Simulation summary

K₃Tl₂AgCl₆ (C2/m, monoclinic)
functional: r2SCAN+rVV10
E_hull: 47 meV per atom
atomization energy per atom: 3.16 eV/atom
D_calc: 4.02 g/cc
formation enthalpy with spin-orbit coupling: -1.588 eV/atom

InOBr (Pmmn, orthorhombic)
functional: r2SCAN+rVV10
E_hull: 0.0 meV per atom
atomization energy per atom: 3.84 eV/atom
D_calc: 5.49 g/cc

Li₄Tb₃SbS₈ (R-3m, rhombohedral)
functional: r2SCAN meta-GGA
remark: 4f levels left out
E_hull: 14 meV per atom
D_calc: 4.45 g/cc
formation enthalpy with spin-orbit coupling: -1.765 eV/atom

Pb4TeBr6 (Cm)
functional: r2SCAN+rVV10
E_hull: 27 meV per atom
atomization energy per atom: 3.09 eV/atom
D_calc: 6.95 g/cc
formation enthalpy with spin-orbit coupling: -0.833 eV/atom

C₁₀H₉ClN₂O₄ (Pc, monoclinic)
functional: r2SCAN+rVV10
E_hull: 543 meV per atom
atomization energy per atom: 4.70 eV/atom
D_calc: 1.67 g/cc

Cs₃AgHg₂Cl₈ (P-3m1, trigonal)
functional: r2SCAN+rVV10
E_hull: 32 meV per atom
atomization energy per atom: 2.72 eV/atom
D_calc: 4.40 g/cc
formation enthalpy with spin-orbit coupling: -1.474 eV/atom

Ti2Fe2CoIrAl2 (P-4m2)
functional: r2SCAN meta-GGA
E_hull: 11 meV per atom
atomization energy per atom: 5.33 eV/atom
D_calc: 8.46 g/cc
formation enthalpy with spin-orbit coupling: -0.615 eV/atom

Na₂CaNiF₆ (P2₁/c, monoclinic)
functional: r2SCAN+U
E_hull: 42 meV per atom
D_calc: 3.39 g/cc

NaAcPo2 (R-3m)
functional: r2SCAN+rVV10
E_hull: 0.0 meV per atom
atomization energy per atom: 3.86 eV/atom
D_calc: 7.19 g/cc
formation enthalpy with spin-orbit coupling: -1.297 eV/atom

Sr4CoSbO8 (Cmmm)
functional: r2SCAN+U
E_hull: 0.0 meV per atom
D_calc: 5.55 g/cc
formation enthalpy with spin-orbit coupling: -2.544 eV/atom

AcBiTiO₆ (P-31c, trigonal)
functional: r2SCAN meta-GGA
E_hull: 39 meV per atom
atomization energy per atom: 5.61 eV/atom
D_calc: 7.15 g/cc
formation enthalpy with spin-orbit coupling: -2.500 eV/atom

GdY₂SbO₇ (Cmcm, orthorhombic)
functional: r2SCAN meta-GGA
E_hull: 0.0 meV per atom
atomization energy per atom: 6.38 eV/atom
D_calc: 6.43 g/cc
formation enthalpy with spin-orbit coupling: -3.226 eV/atom